Computed values

Q: What does HSE06 give for CaPdO3 [#148]?
A: The calculated least direct gap is 3.07 eV and the calculated band gap with spin-orbit coupling is 3.04 eV.

Task: estimate the r2SCAN+rVV10 result for C7H5CaNO5 [#14].
Answer: calculated least direct gap 4.01 eV

Task: estimate the r2SCAN result for K2PbO3 [Pnma].
Answer: calculated least direct gap 1.82 eV and calculated band gap with spin-orbit coupling 1.83 eV

Task: estimate the HSE06 result for zinc-blende Sn0.5Si0.5.
Answer: calculated least direct gap 1.32 eV and density 4.49 g/cm³

Task: estimate the HSE06 result for Ba2LaRuO6 [C2/m].
Answer: calculated least direct gap 2.55 eV and calculated band gap with spin-orbit coupling 2.41 eV

Q: What does HSE06 give for SrY2F8 [#123]?
A: The calculated least direct gap is 8.98 eV and the calculated band gap with spin-orbit coupling is 8.98 eV.

Q: What does HSE06 give for RaSc2F8 [#5]?
A: The calculated least direct gap is 8.90 eV, the calculated band gap with spin-orbit coupling is 8.86 eV and the calculated least direct gap with spin-orbit coupling is 8.86 eV.

Task: estimate the HSE06 result for Pa2OBr8 [#71].
Answer: calculated least direct gap 3.24 eV, calculated band gap with spin-orbit coupling 2.99 eV and calculated least direct gap with spin-orbit coupling 2.99 eV

Task: estimate the HSE06 result for MoO(P2O7) [#14].
Answer: calculated least direct gap 3.14 eV and calculated band gap with spin-orbit coupling 3.14 eV

Task: estimate the r2SCAN result for CuAlGe2S6 [#15].
Answer: calculated least direct gap 1.60 eV

Task: estimate the HSE06 result for InTaVO6 [#15].
Answer: calculated least direct gap 2.61 eV and calculated band gap with spin-orbit coupling 2.61 eV

Task: estimate the r2SCAN+rVV10 result for YSbTe [#62].
Answer: calculated least direct gap 0.81 eV and calculated band gap with spin-orbit coupling 0.26 eV

Q: What does HSE06 give for Tl2InGaI4 [P2/m]?
A: The calculated least direct gap is 1.81 eV, the calculated band gap with spin-orbit coupling is 1.59 eV and the calculated least direct gap with spin-orbit coupling is 1.61 eV.

Task: estimate the HSE06 result for CsGeI2Br [#8].
Answer: calculated least direct gap 1.12 eV, calculated band gap with spin-orbit coupling 1.03 eV and calculated least direct gap with spin-orbit coupling 1.03 eV

Q: What does r2SCANh give for Ca6TiO8 [#225]?
A: The calculated least direct gap is 4.92 eV, the density is 3.33 g/cm³ and the energy above competing phases is 14 meV/atom.

Task: estimate the HSE06 result for CaPdF4 [#140].
Answer: calculated least direct gap 3.43 eV